First-principles data

| formula | space group | system | functional | remark | result |
|---|---|---|---|---|---|
| MnPdO2 | R-3m | in the PdCoO2 lattice | TM | - | calculated band-gap energy 0.0 eV |
| Zn2Pd6Ni | Fmmm | - | r²SCAN | - | d ln M/d ln V 0.56; bulk modulus of elasticity 168 GPa |
| Cu3NiSr2Ge4 | P-4m2 | - | r²SCAN | metallic, and in good metals electrons carry most of the heat | Pugh ratio (K/G) 2.07; longitudinal sound velocity 4.55 km s⁻¹; shear wave velocity 2.47 km s⁻¹; Debye velocity 2.75 km s⁻¹; Debye temperature T_D 312 K; κ_L,min 0.76 W m-1 K-1 |
| SnBr2I2 | C2/c | - | rVV10 | - | CBM effective mass 0.53 m_0 |